| Compound | Symmetry | Functional | Remark | Result |
|---|---|---|---|---|
| cubic yttrium oxyfluoride | F-43m | OFR2 | - | unit cell volume (12 atoms) 153.2 Å³ |
| Tl5AlBi6 | I4/mmm | DFT (PBEsol) | - | unit cell volume 700.0 Å³; number of formula units Z 2 |
| Pb3Sn2S5 | C2/m | PET-OMat-S (machine-learned potential) | - | unit cell volume (Z = 2) 524.3 Å³; volume per atom 26.22 Å³ |
| Cs2TeCl4Br2 | I4/mmm | rev-vdW-DF2 | - | unit cell volume 605.6 Å³; number of atoms in the cell 18 |
| wurtzite manganese(II) oxide | P63mc | r2SCAN+U | - | unit cell volume (4 atoms) 53.20 Å³; volume per atom 13.30 Å³ |
| Rb2Cu2HfTe4 | P42/mcm | DFT (r2SCAN) | - | unit cell volume (Z = 2) 577.6 Å³ |
| Mg2AlNbO6 | R3 | DFT (r2SCAN) | - | unit cell volume (hexagonal axes, 30 atoms) 305.4 Å³ |
| LiMnSb | P4/nmm | DFT (r2SCAN) | not the ground state; doubtful | unit cell volume (Z = 2) 140.8 Å³ |
| Zr2Pt2GaAs | I-42d | PET-OMat-S (machine-learned potential) | - | unit cell volume (Z = 4) 479.7 Å³ |
| niobium monoxide | P-62m | DFT (PBE) | - | unit cell volume (6 atoms) 71.34 Å³ |
| CsBi | P21/c | r2SCAN+rVV10 | - | unit cell volume (32 atoms) 1543 Å³ |
| Zn4Se3Te | R3m | DFT (PBEsol) | - | unit cell volume (hexagonal axes) 569.0 Å³; number of formula units Z 3 |
| MgFe2As2 | P2/c | DFT (r2SCAN) | - | unit cell volume (Z = 2) 177.6 Å³; volume per atom 17.76 Å³ |
| MgSc2Hf | P4/mmm | DFT (PBEsol) | - | unit cell volume (Z = 1) 90.42 Å³ |
| CdCN2 | R-3m | rVV10 | - | unit cell volume (hexagonal axes) 163.5 Å³; number of atoms in the cell 12; volume per atom 13.62 Å³ |
| ZrIrCoAl | F-43m | vdW-DF2 | - | unit cell volume 258.7 Å³; number of formula units Z 4 |
| TiSTe | P-3m1 | rVV10 | - | unit cell volume 140.0 Å³; number of atoms in the cell 6 |
| LaZnNTe | Pna21 | DFT (r2SCAN) | - | unit cell volume 386.4 Å³; number of formula units Z 4; volume per atom 24.15 Å³ |
| fcc hafnium | - | PET-OMat-S (machine-learned potential) | - | unit cell volume 89.58 Å³; number of atoms in the cell 4; volume per atom 22.40 Å³ |
| NaLi2YAs2 | P-3m1 | DFT (r2SCAN) | - | unit cell volume 114.5 Å³; number of atoms in the cell 6 |
| NiCu | Pm-3m | EAM (force field) | - | unit cell volume 24.21 Å³; number of atoms in the cell 2; volume per atom 12.10 Å³ |
| Cs2Rb2OI2 | I4/mmm | DFT (PBEsol) | - | unit cell volume (Z = 2) 584.4 Å³; volume per atom 41.74 Å³ |
| Pb2CdF6 | P-3m1 | hybrid DFT (HSE06) | - | unit cell volume (Z = 1) 145.4 Å³ |
| indium | Cmce | DFT (PBEsol) | - | unit cell volume (8 atoms) 226.3 Å³ |